{"formula": "Rb6Au3IBr2", "sg": "C2/m", "xc": "r2SCAN+rVV10", "dNN(Rb–Au) [angstrom]": 3.39, "dNN(Rb–Br) [angstrom]": 3.42, "dNN(Rb–I) [angstrom]": 3.55}
{"formula": "Au₄BaGe₃", "sg": "P4/mmm, #123", "xc": "r²SCAN", "Ba 5d partial density of states at the Fermi level per eV per Ba atom": 0.41, "Au 5d partial density of states at the Fermi level per eV per Au atom": 0.14, "Ge 4s partial density of states at the Fermi level per eV per Ge atom": 0.086, "Ge 4p partial density of states at the Fermi level per eV per Ge atom": 0.53}
{"formula": "Ra₃Tl₂O₆", "sg": "I4/mmm, #139", "xc": "HSE", "calculated bandgap energy [eV]": 0.00}
{"formula": "Au₆CuMn", "sg": "C2/m, #12", "xc": "r²SCAN", "zz component of the Mn electric-field-gradient tensor in its principal axis system [×10²¹ V/m²]": -0.38, "asymmetry parameter of the electric field gradient at Mn": 0.89, "size of the Mn NMR quadrupolar coupling CQ [MHz]": 3.05, "highest nuclear quadrupole resonance frequency of manganese [MHz]": 0.822, "zz component of the Cu electric-field-gradient tensor in its principal axis system [×10²¹ V/m²]": -0.41, "asymmetry parameter of the electric field gradient at Cu": 0.31}
{"formula": "BaPb2SnBr8", "sg": "P2/m", "xc": "HSE", "calculated lowest direct bandgap [eV]": 3.18, "calculated band gap including spin-orbit coupling [eV]": 2.43, "calculated minimum vertical band gap in the presence of SOC [eV]": 2.71}
{"formula": "NaSCN (sodium sulfocyanate)", "sg": "Pnma, #62", "case": "free holes", "xc": "r2SCAN + SOC", "peak τ-scaled power factor σS²/τ at 300 K [×10¹⁰ W/(m K² s)]": 12, "peak τ-scaled power factor σS²/τ at 600 K [×10¹⁰ W/(m K² s)]": 23, "peak τ-scaled power factor σS²/τ at 900 K [×10¹⁰ W/(m K² s)]": 33}
{"formula": "RuLaGe", "sg": "P2₁/c, #14", "xc": "r²SCAN", "bulk modulus B [GPa]": 82}
{"formula": "AuCl₃ (auric chloride)", "sg": "P2₁/c, #14", "xc": "GW (G₀W₀@r2SCAN)", "calculated bandgap energy [eV]": 3.62}
{"formula": "Sr₄BaN₂Te₂", "sg": "C2/m, #12", "xc": "GGA-PBEsol", "formation energy per atom [eV atom⁻¹]": -1.04}
{"formula": "Al₂GaRbCl₈", "sg": "R3̄, #148", "xc": "r2SCAN+rVV10", "average Bader volume per Rb atom [Å³]": 28.9, "average Bader volume per Ga atom [Å³]": 24.5, "average Bader volume per Al atom [Å³]": 4.5, "average Bader volume per Cl atom [Å³]": 33.9}
{"formula": "SrRa₂Se₃", "sg": "P3̄m1, #164", "case": "Er_Sr center, growth conditions most conducive to defect formation", "xc": "r2SCAN+rVV10 with HSE06 band edges", "ΔHf (EF = E_VBM + Eg/2) [eV]": -0.83}
{"formula": "GaSr₂N", "sg": "Pnma, #62", "xc": "r2SCAN+rVV10", "average Sr Bader charge [e]": 1.32, "average Ga Bader charge [e]": -0.84, "average N Bader charge [e]": -1.81}
{"formula": "Ga₆CuPd₂", "sg": "P3̄m1, #164", "case": "(011̄2)-oriented surface", "xc": "r²SCAN", "γ_surf [J/m^2]": 1.04}
{"formula": "ZrS₃ (zirconium trisulphide)", "sg": "P2₁/m, #11", "case": "free holes", "xc": "r2SCAN + SOC", "peak τ-scaled power factor σS²/τ at 300 K [×10¹⁰ W/(m K² s)]": 16, "peak τ-scaled power factor σS²/τ at 600 K [×10¹⁰ W/(m K² s)]": 37, "peak τ-scaled power factor σS²/τ at 900 K [×10¹⁰ W/(m K² s)]": 55}
{"formula": "AuPd₂F₆", "sg": "C2/m, #12", "xc": "HSE", "calculated bandgap energy [eV]": 2.01}
{"formula": "petedunnite (CaZnSi2O6)", "sg": "C2/c", "case": "electrons", "xc": "HSE06 + SOC", "peak τ-scaled power factor σS²/τ at 300 K [×10¹⁰ W/(m K² s)]": 2.7, "peak τ-scaled power factor σS²/τ at 600 K [×10¹⁰ W/(m K² s)]": 7.5, "peak τ-scaled power factor σS²/τ at 900 K [×10¹⁰ W/(m K² s)]": 13}
{"formula": "anti-Ruddlesden–Popper Ca₄As₂O", "case": "(110)-oriented surface", "xc": "r2SCAN+rVV10", "γ_surf [J/m^2]": 0.93}
{"formula": "GaSe (gallium monoselenide)", "sg": "P3̄m1, #164", "xc": "r2SCAN with independent particles and HSE06's gap, at long wavelengths", "IPA birefringence Δn(0) in the static limit": 0.009, "independent-particle refractive index in the long-wavelength limit": 2.72, "expt.": "GaSe (phase not stated): size of the birefringence 0.35 (at 1000 nm, approximate value), refractive index 2.6 (mid-infrared)"}
{"formula": "GaVO₄ (gallium orthovanadate)", "sg": "Cmcm, #63", "case": "Si_Ga center, growth conditions most conducive to defect formation", "xc": "r2SCAN with HSE06 band edges", "remark": "further charges may be stable", "E_f(q = +1, EF = E_VBM) [eV]": -1.54, "E_f(q = 0, EF = E_VBM) [eV]": 2.31}
{"formula": "monolayer WSSe (S side down) on CoSi2(110)", "xc": "r2SCAN+rVV10", "work per unit area to rigidly separate the interface [J/m^2]": 0.573, "interfacial separation d_int [angstrom]": 2.834, "WF of the contact [eV]": 5.043, "sheet-induced vacuum level shift [eV]": -1.076}
{"formula": "Zr₄HfMg", "sg": "P2₁/m, #11", "xc": "r²SCAN", "size of the Hf NMR quadrupolar coupling CQ [MHz]": 706, "highest nuclear quadrupole resonance frequency of hafnium [MHz]": 141}
{"formula": "PbB₄O₇ (lead tetraborate)", "sg": "Pmn2₁, #31", "case": "N_O center, 4b site (0.22, 0.87, 0.32)", "xc": "r2SCAN with HSE06 band edges", "(−/0) level relative to the valence band maximum [eV]": 1.62, "(−/0) level's depth below the conduction band minimum [eV]": 4.01}
{"formula": "KGdW2O8", "sg": "C2/c", "case": "at 300 K", "xc": "r²SCAN", "κL along a [W m-1 K-1]": 2.2, "κ_lat (b axis) [W m-1 K-1]": 1.1, "lattice thermal conductivity along the c axis [W m-1 K-1]": 2.2, "expt.": "thermal conductivity 3.8 W/(m K) (undoped), thermal conductivity 3.3 W/(m K) (298 K, undoped)"}
{"formula": "TiPdAl2", "sg": "P4/mmm", "xc": "r²SCAN", "bulk modulus B [GPa]": 142}